First-principles data

With MACE-MPA-0 (machine-learned potential), we obtain for hexagonal AgC2Hf4S (P-6m2) a lowest zone-center optical phonon frequency (negative if imaginary) of 50.40 cm⁻¹.
Calculations on BaSrAu (Pbca) with DFT (r2SCAN) yield a density of states at the Fermi level with spin-orbit coupling of 0.93 per eV per atom.
Calculations on hexagonal BiMg14Zr (P-6m2) with DFT (r2SCAN) yield a plasma frequency of 3.49 eV, a root mean square (RMS) electron velocity on the Fermi surface of 4.79 ×10⁵ m/s, a product of electrical resistivity ρ and carrier mean free path λ of 21.7 ×10⁻¹⁶ Ω m², a smallest principal plasma frequency of 2.78 eV, a largest principal plasma frequency of 3.80 eV and a product of bulk resistivity and mean free path (ρ0λ) along the optimal axis of 18.9 ×10⁻¹⁶ Ω m².
Calculations on La2Au4GaSi3 (P-4m2) with DFT (r2SCAN) yield a σ_abs/V for a small spherical nanoparticle in water at λ = 400–700 nm of 15 μm²/μm³ and a σ_abs/V for a small spherical nanoparticle in water at λ = 700–1350 nm of 7.9 μm²/μm³.
Calculations on P63/mmc Hf(10-10) on Fm-3m Cu(111), fit 3 with r2SCAN+rVV10 yield an interface separation energy of 3.73 J/m², a minimum interfacial distance of 2.49 Å and a Φ(film) − Φ(substrate) of -0.937 eV.
Calculations on triclinic CuMn2O24P6V3 (P1) with r2SCAN+U yield an elastic stiffness constant C11 of 196 GPa, an elastic stiffness constant C12 of 117 GPa, an elastic stiffness constant C13 of 86.3 GPa, an elastic stiffness constant C22 of 178 GPa, an elastic stiffness constant C23 of 99.2 GPa and an elastic stiffness constant C33 of 201 GPa.
With DFT (r2SCAN), we obtain for Zr6GeP2 (P-62m) a Zr 4d electron count per atom (filled states) of 3.2, an EF-referenced center of mass of the occupied Zr 4d partial DOS of -2.08 eV, a Ge 4s electron count per atom (filled states) of 1.3, an EF-referenced center of mass of the occupied Ge 4s partial DOS of -9.41 eV, a Ge 4p electron count per atom (filled states) of 3.0 and an EF-referenced center of mass of the occupied Ge 4p partial DOS of -3.23 eV.
Calculations on monoclinic BiCdClO2 (P21/m) with DFT (PBE) yield an E_f of -1.20 eV atom⁻¹.
With r2SCAN, against HSE06's band edges, we obtain for interstitial Li in CaBiAlTiO6 (R3) a donor CTL below the CB minimum of 0.66 eV and a deepest defect transition level, from the nearer of the VBM and CBM of 0.66 eV.
With r2SCAN+U+rVV10, we obtain for tetragonal Cl2CrCs2F4 (I4/mmm) a Curie–Weiss temperature of -1.7 K.
With DFT (r2SCAN), we obtain for orthorhombic BaIn2Pt (Cmcm) a ρ of 8.61 g/cm³, a signed distance to the hull of all other phases (positive above) of -21 meV per atom, an atomisation energy per atom of 3.90 eV atom⁻¹ and an electronic DOS g(EF) of 0.41 per eV per atom.
Calculations on Ag2ZnGa (Cmmm) with BEEF-vdW yield a shear sound speed (polycrystalline) of 1.101 km s⁻¹ and a Debye temperature from elastic constants of 142.9 K.
With DFT (r2SCAN), we obtain for tetragonal Cu3Pd12Ti (P4/mmm) a 450 nm reflectance of 60 %, a 550 nm reflectance of 64 %, a 633 nm reflectance of 69 % and a 650 nm reflectance of 69 %.
With r2SCAN with HSE06 band edges, we obtain for a native tellurium interstitial in monoclinic Bi2O6Te (P21/c) (host decomposition products as atomic reservoirs) (remark: further charges may be stable) a defect formation energy at the valence band maximum (q = -2) of 12.55 eV.
With DFT (r2SCAN), we obtain for orthorhombic Al5BaPt3 (Cmcm) a plasma frequency of 4.27 eV, a root mean square (RMS) electron velocity on the Fermi surface of 6.16 ×10⁵ m/s, a product of electrical resistivity ρ and carrier mean free path λ of 18.2 ×10⁻¹⁶ Ω m², a smallest principal plasma frequency of 2.23 eV, a largest principal plasma frequency of 5.80 eV and a product of bulk resistivity and mean free path (ρ0λ) along the optimal axis of 10.6 ×10⁻¹⁶ Ω m².
With DFT (r2SCAN), we obtain for orthorhombic Al4PtRhY2 (Amm2) a shear modulus of 50.7 GPa, an E of 130 GPa, a Poisson's ratio of 0.28, a ρ of 6.37 g/cm³, a bulk modulus (K) of 95.4 GPa and an elastic anisotropy index Aᵁ of 0.73.